DFT results

| Crystal | Space group | Case | Method | Remark | Result |
|---|---|---|---|---|---|
| RaMoF₆ | R3̄m | (112̄0) in-plane biaxial strain of +1% | r²SCANh | - | maximum local spin moment 1.718 Bohr magnetons |
| Fm-3m ZrC(100) on P212121 Ag2GeO3(001) | - | - | r²SCAN+rVV10 | - | shortest distance across the interface 2.12 Å; interfacial dipole energy -1.67 eV |
| LiAg₂CuBr₄ | Pmn2₁ | - | r²SCAN+rVV10 | - | hole effective mass along [010] 3.6 m_0; hole effective mass along the c axis 4.2 m_0; a-axis hole effective mass 6.0 m_0 |
| KCuOsCl₆ | C2 | - | r²SCAN+rVV10 | - | saturation magnetisation μ_0M_s 0.10 T |
| ScCu₄Zn₈ | I4/mmm | - | r²SCAN | - | reflectivity at 450 nm 50 %; reflectivity at 550 nm 58 %; reflectivity at 633 nm 73 %; reflectivity at 650 nm 74 % |
| La₂Pt₄P₃ | I4̄m2 | - | r²SCAN | - | absorptive part of the interband relative permittivity at 0.5 eV 12; absorptive part of the interband relative permittivity at 0.75 eV 19; absorptive part of the interband relative permittivity at 1 eV 16; absorptive part of the interband relative permittivity at 1.25 eV 24; absorptive part of the interband relative permittivity at 1.5 eV 18; absorptive part of the interband relative permittivity at 2 eV 14 |
| La2TiN2Te2 | I4/mmm | on the lattice of La2TiN2Se2 | r²SCAN | - | calculated E_g 0.00 eV |
| manganese carbodiimide | P6₃/mmc | - | PBEsol | not the ground state; without LO-TO splitting | highest-frequency Γ mode without LO–TO splitting 2125 cm⁻¹ |